DFT results

IrAsO2F6 (Cmmm) | HSE06+D3 | volume of the unit cell 280.2 Å³ | number of formula units Z 2
anticotunnite Cs$_2$S | r2SCAN+rVV10 | volume of the conventional unit cell 467.8 Å³ | number of atoms in the cell 12 | volume per atom 38.98 Å³
monoclinic NbLi$_5$O$_5$ (C2/m) | GGA-PBEsol | unit cell volume 211.2 Å³ | number of formula units Z 2
tetragonal Zn$_4$Ag$_2$PdRh (P4/mmm) | r²SCAN | unit cell volume (Z = 1) 116.9 Å³
PBr5 (Pmmn) | r2SCAN+rVV10 | unit cell volume 399.7 Å³ | number of formula units Z 2 | volume per atom 33.31 Å³
TiSnSe2Te2 (Pm) | rev-vdW-DF2 | unit cell volume (6 atoms) 162.8 Å³
hexagonal Sc$_3$Si$_5$ (P$\bar{6}$2m) | r²SCAN | cell volume V (Z = 1) 134.0 Å³
tetragonal Ga$_2$NiMn (P4/mmm) | MS2 | volume of the conventional unit cell (Z = 1) 49.90 Å³